First-principles data

1. CuPdO2 (space group Pmna), temperature: 300: Boltzmann equation in r²SCAN+U average phonon linewidth-to-frequency ratio at room temperature from the Boltzmann transport equation with r2SCAN+U 0.53 %, κ_C/(κ_P + κ_C) at room temperature (r2SCAN+U phonon BTE) 0.21 %